First-principles data

Q: What does r2SCAN+rVV10 shifted to the HSE06 gap give for SrLaAgSe3 (Cmcm)?
A: The refractive index at 589 nm (along a) is 2.79, the refractive index at 589 nm (along b) is 2.76 and the refractive index at 589 nm (along c) is 2.75.

Q: What does r2SCAN+rVV10 give for C9H7BN10 (P-1)?
A: The field gradient Vzz (B) is 0.42 ×10²¹ V/m², the field gradient's asymmetry (B) is 0.79, the quadrupole coupling size (B) is 0.416 MHz and the highest NQR line (B) is 0.229 MHz.

Task: estimate the r2SCAN result for beta-ZrSi (Cmcm) (+2.4% uniaxial strain along [010], other dimensions held).
Answer: lowest optical phonon at the zone centre (negative if imaginary) 156.7 cm⁻¹

Task: estimate the r2SCAN result for the (130) facet of Ca<sub>2</sub>BiVO<sub>6</sub> (Cmc2<sub>1</sub>, orthorhombic).
Answer: surface energy 0.60 J/m²

Task: estimate the r2SCAN+rVV10 shifted to the HSE06 gap result for LiAgIn<sub>2</sub>Se<sub>4</sub> (I-4, tetragonal).
Answer: refractive index at 589 nm (across c) 2.82 and refractive index at 589 nm (along c) 2.79

Q: What does r2SCAN+rVV10 give for tin(II) iodide (SnI<sub>2</sub>) (C2/m, monoclinic)?
A: The mean on site force constant (Sn) is 44 N/m and the mean on site force constant (I) is 42 N/m.

Task: estimate the r2SCAN result for strontium yttrium tantalate (Sr<sub>2</sub>YTaO<sub>6</sub>) (C2/m, monoclinic).
Answer: energy above hull 7 meV/atom, cohesive energy 6.73 eV/atom, density 6.36 g/cm³ and formation energy with spin-orbit coupling -3.461 eV/atom

Task: estimate the r2SCAN+U result for GeVO4 (I41md).
Answer: calculated band gap 1.50 eV